Calculated properties

LiY2AgO4 (C2); r2SCAN meta-GGA; electronic part of the relative permittivity at the r²SCAN level: 4.27
Br5KSn (R32); r2SCAN meta-GGA; electronic part of the relative permittivity at the r²SCAN level: 3.51
CsAgH2 (I-42d); r2SCAN meta-GGA; electronic part of the relative permittivity at the r²SCAN level: 4.99
Mg5CdTe2O12 (P1); r2SCAN meta-GGA; electronic part of the relative permittivity at the r²SCAN level: 3.27
HgP2PbSe6 (P21); r2SCAN meta-GGA; electronic part of the relative permittivity at the r²SCAN level: 7.57
BrClHSc (P63mc); r2SCAN meta-GGA; electronic part of the relative permittivity at the r²SCAN level: 4.74
Be(BF4)2 (P-4); r2SCAN meta-GGA; electronic part of the relative permittivity at the r²SCAN level: 1.75
C2O2Tl (C2/m); r2SCAN meta-GGA; electronic part of the relative permittivity at the r²SCAN level: 3.21